HSE predicts that a (010)-oriented monoclinic Rb<sub>2</sub>Se<sub>5</sub> surface (space group No. 12) (d<sub>slab</sub> = 12.7 Å) has a mean distance to the nearest neighbour of 2.670 Å, a distance between the film's outermost nuclei of 12.46 Å and a shortest distance between two atoms of 2.327 Å.
r²SCAN predicts that a (110)-oriented cubic TiNb<sub>2</sub>Mo surface (space group No. 216) (d<sub>slab</sub> = 9.1 Å) has a mean distance to the nearest neighbour of 2.679 Å, a distance between the film's outermost nuclei of 6.874 Å and a shortest distance between two atoms of 2.639 Å.
GGA-PBEsol gives a (001)-oriented tetragonal Fe<sub>6</sub>Co surface (space group No. 139) (d<sub>slab</sub> = 9.8 Å) a mean distance to the nearest neighbour of 2.408 Å, a distance between the film's outermost nuclei of 8.393 Å and a shortest distance between two atoms of 2.398 Å.
r²SCAN predicts that hexagonal InSH (space group No. 187) (lattice fixed to that of LaSH) has a mean distance to the nearest neighbour of 2.560 Å and a mean distance from the In site to its 3 nearest neighbours of 2.316 Å.